DFT results

Co<sub>2</sub>NiPt<sub>2</sub>Cu (I4/mmm, #139)
functional: r2SCAN meta-GGA
unit-cell volume: 301.4 Å³
number of formula units Z: 4

In<sub>3</sub>AlP<sub>3</sub>As (Cm, #8)
functional: r2SCAN meta-GGA
unit-cell volume: 399.0 Å³
number of atoms in the cell: 16

Sr<sub>2</sub>Zn<sub>7</sub>F<sub>18</sub> (P-1, #2)
functional: r2SCAN meta-GGA
unit-cell volume: 325.6 Å³
number of atoms in the cell: 27

2H-MoTe2 (P63/mmc)
functional: r2SCAN+rVV10+SOC
unit-cell volume: 154.1 Å³
number of formula units Z: 2

SiO2 (Cc)
functional: non-SCC DFTB (tight binding)
unit-cell volume: 343.3 Å³
number of formula units Z: 8
volume per atom: 14.30 Å³

Sr2CoIrIn4 (Amm2)
functional: r2SCAN meta-GGA
unit-cell volume (Z = 2): 381.9 Å³

WReO6 (P4/mmm)
functional: DFT (PBEsol)
unit-cell volume: 108.7 Å³
number of atoms in the cell: 8

MgVI<sub>3</sub>Br (C2/m, #12)
functional: rVV10
unit-cell volume (Z = 4): 767.7 Å³
volume per atom: 31.99 Å³

ZrNbSiGe (Pmm2, #25)
functional: MACE-MPA-0 (machine-learned potential)
unit-cell volume: 139.4 Å³
number of atoms in the cell: 8

YFeC (P4/nmm)
functional: PET-OMat-S (machine-learned potential)
unit-cell volume: 89.19 Å³
number of formula units Z: 2
volume per atom: 14.87 Å³

Ba<sub>4</sub>In<sub>2</sub>TeSe<sub>7</sub> (P1, #1)
functional: PET-OMAD-S (machine-learned potential)
unit-cell volume: 438.1 Å³
number of formula units Z: 1

VTaGe<sub>4</sub> (C2/m, #12)
functional: r2SCAN+SOC
unit-cell volume (Z = 2): 183.9 Å³

Ir<sub>2</sub>Cu<sub>2</sub>Ni (R-3m, #166)
functional: DFT (PBEsol)
unit-cell volume (hexagonal axes, 15 atoms): 187.9 Å³

Zr<sub>3</sub>AlC<sub>2</sub> MAX phase (P6<sub>3</sub>/mmc, #194)
functional: r2SCAN meta-GGA
unit-cell volume (12 atoms): 192.1 Å³

Eu<sub>3</sub>Re<sub>2</sub>O<sub>10</sub> (C2/m, #12)
functional: r2SCAN meta-GGA
unit-cell volume: 384.9 Å³
number of formula units Z: 2

Ti2TaAl3 (Cmmm)
functional: r2SCAN meta-GGA
unit-cell volume: 193.8 Å³
number of atoms in the cell: 12

MgAl3 (Pm-3m)
functional: DFT (PBEsol)
unit-cell volume (Z = 1): 69.50 Å³

Ca<sub>23</sub>CdZr<sub>4</sub>O<sub>32</sub> (Cmmm, #65)
functional: r2SCAN0
unit-cell volume (Z = 2): 1717 Å³

Zr4TiO5 (C2/m)
functional: SevenNet-0 (machine-learned potential)
unit-cell volume: 265.7 Å³
number of atoms in the cell: 20

Cd<sub>2</sub>Mg<sub>6</sub>S<sub>5</sub>Te<sub>3</sub> (P3m1, #156)
functional: SevenNet-0 (machine-learned potential)
unit-cell volume: 442.8 Å³
number of formula units Z: 1

LuPtIn (P-62m)
functional: r2SCAN meta-GGA
unit-cell volume (Z = 3): 186.8 Å³

Mg3Zn2O5 (R-3m)
functional: DFT (PBE)
unit-cell volume (hexagonal axes): 294.6 Å³
number of formula units Z: 3

Li<sub>2</sub>SnN<sub>2</sub> (P-3m1, #164)
functional: PET-MAD-S 1.6 (machine-learned potential)
unit-cell volume (Z = 1): 49.71 Å³
volume per atom: 9.943 Å³

NbRuIrCo (Pmmm, #47)
functional: r2SCAN meta-GGA
unit-cell volume: 55.12 Å³
number of formula units Z: 1